AsSc<sub>3</sub>Te<sub>3</sub> (P6<sub>3</sub>/m) by r²SCAN+rVV10 -> shear modulus G 26.7 GPa, Young's modulus (Y) 65.4 GPa, Poisson ratio (ν) 0.22, crystal density 4.65 g/cm³, bulk modulus under hydrostatic loading 39.1 GPa, universal anisotropy index (5G_V/G<sub>R</sub> + K<sub>V</sub>/K<sub>R</sub> − 6) 0.14
C<sub>18</sub>H<sub>14</sub>N<sub>2</sub>O<sub>5</sub> (Cmc2<sub>1</sub>) by r2SCAN -> r2SCAN gap without SOC 2.80 eV
tetragonal GeO<sub>2</sub> by r2SCAN -> r2SCAN full-QHA average linear CTE at 300 K 5.5 ppm/°C, degree of cancellation of the positive thermal expansivity contribution by negative-γ phonon modes at T = 300 K (r2SCAN meta-GGA) 0.00 %, r²SCAN coefficient of thermal expansion along the direction of lowest expansion at 300 K 2.2 ppm/°C, highest linear thermal expansivity over all directions at 300 K from r2SCAN 6.9 ppm/°C [measured: linear thermal expansion coefficient = 4.51 10⁻⁶/K (tetragonal, 300 K, directional average)]
Cu<sub>9</sub>La<sub>3</sub>Pd<sub>2</sub> (Immm) by r2SCAN -> calculated E<sub>g</sub> 0.00 eV